According to DFT-PBE, ZrBH [R-3m] has a magnetic moment per atom of 0.00 μB/atom.
According to DFT-r2SCAN, Na2SiS3 [Cmc21] has a magnetic moment per atom of 0.00 μB/atom.